DFT results

compound	symmetry	case	theory	remark	result
F6 Li2 Mn1	P-3m1	-	r²SCAN+U	-	magnetic moment 0.3 Bohr magnetons per atom
Al1 As4 In4 Sb1	R3m	-	HISS	-	computed Eg^dir 0.934 eV; direction-averaged hole mass mh (harmonic mean) 0.143 m₀
Al4 La1 Rh1 Si2	P4/mmm	-	DFT (r2SCAN)	-	main component Vzz of the EFG tensor at La 4.98 ×10²¹ V/m²; electric field gradient asymmetry η at the lanthanum nucleus 0.00; magnitude of the La quadrupole coupling constant 24.8 MHz; highest pure quadrupole resonance frequency of lanthanum 5.31 MHz; main component Vzz of the EFG tensor at Rh 1.81 ×10²¹ V/m²; electric field gradient asymmetry η at the rhodium nucleus 0.00
Ag3 Au1 C4 N4 S4	Pm	-	DFT (PBEsol)	-	average high-frequency dielectric constant 4.384; long-wavelength refractive index n∞ averaged over polarisation directions 2.094
Cd1 Mg1 P4 Si2	I-4	-	DFT (r2SCAN)	-	pressure shift rate of the highest-frequency vibrational mode 8.0 cm-1/GPa; mode Grüneisen parameter γ(ω_max) 1.35; minimum phonon Gruneisen parameter with a low-frequency cutoff of 50 cm-1 -0.9; bulk modulus 81 GPa
Ga2 Sc2 Zn1	C2/m	-	DFT (r2SCAN)	-	elastic shear modulus 59.2 GPa; Young modulus 145 GPa; transverse contraction ratio 0.23; ρ_calc 5.33 g/cc; B 88.6 GPa; universal anisotropy index (5G_V/GR + KV/KR − 6) 0.12
InPO4·H2O	P-1	-	DFT (r2SCAN)	-	density of states effective mass for electrons 0.47 m₀; 300 K effective density of conduction-band states NC 8e+18 cm⁻³; energy difference between the first and second conduction bands 1.63 eV; hole eff. mass 5.9 m₀; hole density-of-states effective mass 6.6 m₀; NV (300 K) 4.2e+20 cm⁻³
TaNi6Zn	P4/mmm	-	DFT (r2SCAN)	-	color coordinate L* 85; CIELAB a* 2; colour coordinate b* 5; C* 6
S1 Sm2 Te2	Cmcm	-	r²SCAN+rVV10	-	m*h,∥c 0.29 m₀; a-axis hole effective mass 0.48 m₀; hole effective mass along b 0.67 m₀
Na5 Np3 O12	P-62m	-	DFT (r2SCAN)	-	DOS at the Fermi level (SOC included) 0.73 per eV per atom
Ir1 O5 Sb2	P21/c	-	r²SCAN+rVV10	-	ρ_calc 8.75 g/cc; signed distance to the hull of all other phases (positive above) 100 meV per atom; cohesive energy 4.69 eV atom⁻¹; DOS at the Fermi level 0.13 per eV per atom
Fe4 Mg1 O16 P4	P1	-	r²SCAN+U	-	energy above the ground-state hull 75 meV per atom; ρ_calc 3.08 g/cc
orthorhombic GeS2	-	-	r²SCAN+rVV10	-	F_vib(50 K) 43 meV per atom; F_vib(100 K) 39 meV per atom; F_vib(200 K) 23 meV per atom; F_vib(298 K) -3 meV per atom; F_vib(600 K) -123 meV per atom; F_vib(1000 K) -340 meV per atom
Al1 Au6 Sr2 Zn1	C2/m	-	DFT (r2SCAN)	-	computed band gap 0.0 eV
Na1 O3 P1	P-1	fluorine-for-oxygen substitution, crystallographic site 2i, (x, y, z) = (0.13, 0.73, 0.51)	DD-RSH-CAM	-	(+1/−1) CTL above the VBM 6.94 eV; (+1/−1) CTL below the CBM 3.49 eV
LiPt3	Pm-3m	-	OFR2	doubtful	mean Fermi velocity ⟨vF⟩ 5.117 10⁵ m/s
F4 Mo1 O4 W1	C2/m	-	r²SCAN+rVV10	-	ΔH_mix relative to WO2F2 (Cmcm) and MoO2F2 (Cmcm) 6.352 meV per atom
orthorhombic UB2C	-	-	DFT (r2SCAN)	-	U spin moment magnitude (with SOC) 1.26 μ_B
Cu1 Ga4 Pd1 Sr2	Amm2	-	DFT (r2SCAN)	-	bulk modulus B 57 GPa
Br3 Re1	R-3m	-	r²SCAN+rVV10	-	electron eff. mass (ab plane) 29 m₀; me*[001] 21 m₀
Br1 C1 Gd2	P63/mmc	-	DFT (r2SCAN)	-	elastic constant C11 143 GPa; elastic constant C12 38.6 GPa; elastic constant C13 39.5 GPa; elastic constant C33 124 GPa; elastic constant C44 41.2 GPa
Ba1 Ca7 Mg5	Imm2	-	DFT (r2SCAN)	-	elastic constant C11 39.3 GPa; elastic constant C12 15.3 GPa; elastic constant C13 11.5 GPa; elastic constant C22 41.7 GPa; elastic constant C23 7.6 GPa; elastic constant C33 46.4 GPa
Ga5 La3 O14 Pd1	P321	-	r²SCAN shifted to the HSE06 gap	-	direct absorption edge (α = 1 μm⁻¹) 3.79 eV; computed optical absorption onset relative to Eg 0.18 eV; direct absorption edge (α = 10 μm⁻¹) 4.54 eV; α_dir(589 nm) 0.00 per μm; ideal solar cell efficiency for a 0.5 μm thick absorber with direct absorption only 0.3 %
Mg1 O6 Si2 V1	C2/c	-	r²SCAN+U	-	mean-field ordering temperature 323 K; Curie-Weiss temperature θCW -324 K; energy width of the spin-wave spectrum 56 meV; maximum magnon propagation speed 22 km/s; lowest magnon velocity 2.6 km/s
Ni6 Zn1 Zr2	P-3m1	-	DFT (r2SCAN)	-	bare Drude plasma energy 3.65 eV; lowest principal unscreened plasma frequency 3.09 eV; lowest plasmon energy 13.87 eV; plasmonic FOM (−Re ε/Im ε) at 633 nm 0.18; total solar absorptance of an opaque surface 37 %; light transmittance τv of a 10 nm layer 18 %
triple perovskite NaBa3Ir2O9	P63/mmc	-	DFT (r2SCAN)	-	elastic constant C11 154 GPa; elastic constant C12 57.9 GPa; elastic constant C13 58.8 GPa; elastic constant C33 160 GPa; elastic constant C44 18.9 GPa
Ce2 Ge2 La1 Pd4 Si2	Immm	-	DFT (r2SCAN)	-	DOS at EF 0.68 per eV per atom
Pd1 Pt1 Zn2	P4/mmm	-	DFT (r2SCAN)	-	main component Vzz of the EFG tensor at Pd 6.86 ×10²¹ V/m²; electric field gradient asymmetry η at the palladium nucleus 0.00; magnitude of the Pd quadrupole coupling constant 110 MHz; highest pure quadrupole resonance frequency of palladium 32.9 MHz; main component Vzz of the EFG tensor at Zn 2.45 ×10²¹ V/m²; electric field gradient asymmetry η at the zinc nucleus 0.78
Li1 O8 Ta3	P21/c	electrons in the conduction band	HSE06+SOC	-	Seebeck coefficient S at T = 600 K and doping concentration 1e+18 cm⁻³ -742 μV K⁻¹; Seebeck coefficient S at T = 600 K and doping concentration 1e+19 cm⁻³ -544 μV K⁻¹; Seebeck coefficient S at T = 600 K and doping concentration 1e+20 cm⁻³ -347 μV K⁻¹; Seebeck coefficient S at T = 600 K and doping concentration 1e+21 cm⁻³ -159 μV K⁻¹
Al2 Se3	Cc	beryllium-for-aluminum substitution, 4a position with (x, y, z) = (0.16, 0.4, 0.49)	r²SCAN with HSE06 band edges	further charges may be stable	(0/−1) CTL above the VBM 0.78 eV; (0/−1) CTL below the CBM 2.12 eV
Al1 Ta14	P42/mnm	-	DFT (r2SCAN)	-	⟨q_Bader⟩(Ta) -0.01 e; ⟨q_Bader⟩(Al) 0.15 e
X1-Lu2SiO5	-	nitrogen-for-oxygen substitution, Wyckoff position 4e (0.29, 0.06, 0.3), at the chemical potential limit most favorable to the defect	r²SCAN with HSE06 band edges	-	defect formation energy of the +1 charge state for EF at the valence band edge 1.15 eV; defect formation energy of the 0 charge state for EF at the valence band edge 2.48 eV; defect formation energy of the -1 charge state for EF at the valence band edge 4.77 eV